Compound, Space group, System, Method, Remark, Result
Ba-Ag-Pb compound BaAgPb, "Cmcm, #63", -, DFT-PBEsol, -, a 4.922 Å; b-axis lattice constant 8.587 Å; c-axis lattice parameter 9.032 Å; theoretical density 7.872 g cm⁻³; mean nearest-neighbour distance 3.111 Å; average distance d_avg from Ag to the 3 nearest atoms 2.852 Å
K4HClBr2, "P2/m, #10", "neutral Cu interstitial defect, 32-atom host supercell", AM05, -, total magnetization of the cell 1 μ_B; maximum atom-resolved spin moment 0.540 μ_B
melt-quenched amorphous CaMgLa (atomic ratio Ca:Mg:La = 70:20:10), -, -, DFT-r2SCAN, a learned potential made the glass, mass per unit volume 2.01 g cm⁻³
Zn4SeTe3, Cm, -, DFT (LDA), -, m_e* 0.11 m0
C14H16N2O2S4, "P2_1/c, #14", -, r²SCAN+rVV10 shifted to the HSE06 gap, -, refractive index in the long-wavelength limit 1.96; high-frequency dielectric constant ε_∞ 3.83; RI at 589 nm 2.13; long-wavelength birefringence 0.333; optical birefringence at 589 nm 0.576; Abbe coefficient 4.0
Ba2Pd(AsO4)2 (10-1) surface, "C2/m, #12", "outermost layer O, subsurface O, from the bulk band edges", DFT-HSE06, -, E_vac − E_CBM 3.78 eV
PtPdSe3S, "P1, #1", -, rev-vdW-DF2, doubtful: it relaxed to a cell whose proportions differ from the given one's by over 8%, electronic DOS in a window of about ±0.4 eV centered on the Fermi energy 0.252 states/eV per atom; configurational energy (Cm ordering taken as zero) 0.007 meV atom⁻¹
Cs2B12H12, Fm-3, at 300 K, DFT-r2SCAN, -, 50% quantile of the κ_L-weighted phonon frequency distribution 23 1/cm; 90% quantile of the κ_L-weighted phonon frequency distribution 51 1/cm
FrRa2Ni2F9, R3m, -, DFT-HSE06, -, theoretical minimum direct energy gap 6.35 eV; theoretical band gap including spin-orbit coupling 6.07 eV
Sc-Co-Sn compound Sc3Co2Sn4, "C2/m, #12", -, DFT-r2SCAN, -, elastic stiffness C46 4.9 GPa
Co2GeO4, R-3m, at 600 K, r²SCAN+U, -, lattice thermal conductivity (κ_l) along [100] 10 W/m·K; κ_ph ∥ b 10 W/m·K; κ_lat (c axis) 11 W/m·K
CaRh2GaSn, P4/nmm, -, DFT-r2SCAN, -, mean Bader charge on calcium atoms 1.45 e; mean Bader charge on rhodium atoms -0.98 e; mean Bader charge on gallium atoms 0.30 e; mean Bader charge on tin atoms 0.21 e
rubidium iron sulfide (RbFe2S3), "Cmcm, #63", -, r²SCAN and HSE06, -, high-frequency dielectric constant ε_∞ 5.16; ionic contribution to the dielectric constant 3.22; refractive index (RI) 2.27; double refraction 0.638; electronic zero-frequency reflectivity R(0) 0.151; electronic polarizability α_e 20.2 Å³ per formula unit
Ba-In-Ga-Sn compound Ba2In4Ga3Sn, "P-4m2, #115", -, DFT-r2SCAN, -, number of electrons in occupied 5p states per Ba atom 5.9; occupied Ba 5p band centre relative to E_F -14.34 eV; number of electrons in occupied 5s states per In atom 1.1; occupied In 5s band centre relative to E_F -5.87 eV; number of electrons in occupied 5p states per In atom 2.2; occupied In 5p band centre relative to E_F -3.37 eV
Ga8BiAs6N (210) surface, "F-43m, #216", -, DFT-r2SCAN, -, surface energy σ 0.60 J m-2
delafossite CuScO2, R-3m, "Mg on Cu's site, in the growth that favours it most", r²SCAN with HSE06 band edges, -, formation energy with the Fermi level at midgap 2.81 eV
Li2CaP2O7, R32, -, r²SCAN shifted to the HSE06 gap, -, refractive index in the long-wavelength limit 1.52; high-frequency dielectric constant ε_∞ 2.31; RI at 589 nm 1.53; long-wavelength birefringence 0.001; optical birefringence at 589 nm 0.000; Abbe coefficient 78
Sc-Pt-Ga-Sn compound Sc2Pt2Ga3Sn, "Cm, #8", -, DFT-r2SCAN, -, elastic stiffness C44 82.3 GPa; elastic stiffness C55 66.1 GPa; elastic stiffness C66 47.5 GPa; elastic stiffness C15 0.3 GPa; elastic stiffness C25 -1.2 GPa; elastic stiffness C35 5.6 GPa
magnesium molybdenum oxide (Mg2Mo3O8), "P6_3mc, #186", "O-site Cl, Wyckoff site 2a, (x, y, z) = (0, 0, 0.05), atomic chemical potentials minimizing the defect formation energy", r²SCAN with HSE06 band edges, -, formation energy with the Fermi level at midgap 0.96 eV
ordered BaMg2.5Zn2.5, "Pmmm, #47", -, DFT-r2SCAN, -, bulk resistivity at room temperature 27.0 μΩ-cm
KOH (001) surface, "P2_1/c, #14", "outermost layer H, subsurface O, from the bulk band edges", DFT-HSE06, -, E_vac − E_CBM -0.19 eV
C26H20B2Cl2N4O4, "P-1, #2", -, r²SCAN+rVV10, -, hole effective mass m_h* at 11° to the [011] axis 1.9 m0; hole effective mass m_h* at 7° to the [11−1] axis 8.5 m0; hole effective mass m_h* at 27° from [100] 10 m0
Rb3As2Br6Cl3, "P-3m1, #164", -, r²SCAN+rVV10, -, centroid of the occupied Br 4p PDOS (E_VBM = 0) -2.11 eV; number of electrons in occupied 3p states per Cl atom 5.5; centroid of the occupied Cl 3p PDOS (E_VBM = 0) -2.20 eV
Ge2TeS2, "Cc, #9", -, HSE06+SOC, -, "undoped Seebeck coefficient along the best-conducting direction at 900 K -109 μV K⁻¹; undoped Seebeck coefficient along the second-best conducting direction at 900 K 356 μV K⁻¹; Seebeck coeff. (intrinsic, 3rd most conductive direction, 900 K) -271 μV K⁻¹"
barium aluminum fluoride (BaAlF6), "Fm-3m, #225", -, DFT-HSE06, -, average volume per atom 21.2 Å³ per atom
Y4CoBi, P21/c, -, DFT-r2SCAN, -, Fermi-level density of states g(E_F) in the presence of SOC 0.41 per eV per atom
Na2Si2O5 (10-2) surface, "P2_1/c, #14", "outermost layer Na, subsurface 2 O", DFT-r2SCAN, -, offset of occupied surface levels above the VB edge 0.53 eV; empty surface state depth below E_C 0.24 eV; direction-averaged surface stress (tensile positive) 0.3 N/m
"glassy HfSrYON (20.7 at.% Hf, 15.5 at.% Sr, 3.6 at.% Y, 56 at.% O and 4.2 at.% N)", -, -, r²SCAN+rVV10, a learned potential made the glass, site-averaged Hf Born charge 4.46 e; site-averaged N Born charge -2.84 e; site-averaged O Born charge -2.38 e; site-averaged Sr Born charge 2.54 e; site-averaged Y Born charge 3.65 e
wolframite-type InTaO4, -, -2% (010) biaxial strain, DFT-r2SCAN, doubtful, directionally averaged hole effective mass (harmonic mean) 2.087 m0
calcium titanium oxide (Ca2TiO4), "Pnma, #62", "O-site N, Wyckoff 4c, x = 0.05, y = 0.25, z = 0.72", r²SCAN with HSE06 band edges, further charges may be stable, "spectral width of the emission at T = 300 K (e⁻ capture, initial q = 0) 0.66 eV"
Pt-Zn-Ga compound Pt2Zn2Ga, "P-3m1, #164", -, DFT-r2SCAN, -, density of states at the Fermi energy 0.39 per eV per atom
Zn2SiS4, "I-42m, #121", -, DFT-HSE06, -, theoretical electronic band gap 3.99 eV